Simulation summary

compound, functional, average second-order on-site IFC of Na atoms [N/m], average second-order on-site IFC of Mg atoms [N/m], average second-order on-site IFC of H atoms [N/m], average second-order on-site IFC of S atoms [N/m], average second-order on-site IFC of O atoms [N/m], average second-order on-site IFC of F atoms [N/m]
uklonskovite (NaMg(SO4)F·2H2O), r2SCAN, 45, 195, 270, 1247, 435, 119